DFT-r2SCAN predicts that hexagonal Ti$_{5}$CoSb$_{3}$ [P6$_{3}$/mcm, no. 193] (remark: With all its spins parallel, the crystal lies 4.5 meV per spin above this order in r2SCAN, which is far less than in the model. So its spins don't follow the model, and none of these values can be relied on) has a T$_{MF}$ of 295 K.
DFT-r2SCAN gives tetragonal ScCr$_{4}$Al$_{8}$ [I4/mmm, no. 139] a T$_{MF}$ of 2720 K, a Curie–Weiss temperature of -1410 K, an energy width of the spin-wave spectrum of 612 meV and a spin-wave velocity along the fastest direction of 140 km s⁻¹.